Br$_{6}$LiSe$_{2}$ (C2/m, no. 12) / r2SCAN+rVV10 / cell volume V: 521.5 Å³ / number of atoms in the cell: 18 / volume per atom: 28.97 Å³
AsFe$_{2}$PSe$_{2}$ (P2$_{1}$, no. 4) / PBEsol / cell volume V: 177.3 Å³ / number of atoms in the cell: 12